DFT results

When a neutral H interstitial in CuZrBr6 in C2 (32-atom cell) is calculated with BEEF-vdW (remark: doubtful: the moment doesn't fit the electron count, so bands are partly filled on this k-mesh), the total spin moment per cell is 2.728 Bohr magnetons and the highest spin magnetic moment among all atomic sites is 0.393 Bohr magnetons.
We ran DFT-HSE06 on Co_{Pt} in Ir₂Pt in Cmcm, no. 63 (1 in 12) (remark: doubtful) and found that its total spin moment per cell is 3.703 Bohr magnetons.
We ran DFT-PBEsol on Zr substituting for Bi in tetragonal zircon BiVO4 in I41/amd (1 in 6) and found that its total spin moment per cell is 1 Bohr magnetons and its highest spin magnetic moment among all atomic sites is 0.154 Bohr magnetons.
We ran r2SCAN+rVV10 on P_{S} (next to 1 Be and 3 Zn) in BeCdZn₂S₄ in R3m, no. 160 (1 in 16) (remark: doubtful: the moment doesn't fit the electron count, so bands are partly filled on this k-mesh) and found that its total spin moment per cell is 0.665 Bohr magnetons and its highest spin magnetic moment among all atomic sites is 0.158 Bohr magnetons.